Calculated properties

When Ti4ZnBi (Cmmm) is calculated with DFT (r2SCAN), the ρλ along the worst axis is 30.0 ×10⁻¹⁶ Ω m².

We ran DFT (r2SCAN) on a (10-10)-oriented ZrRhSn surface (P-62c) (top layer Zr, then Zr and 2 Rh) and found that its surface energy γ is 1.71 J/m².